According to HSE12s, PtAg5 in P4/mmm (remark: doubtful: it includes the strain energy of another functional's geometry) has a ΔE relative to P-62m of 7.50 meV/atom.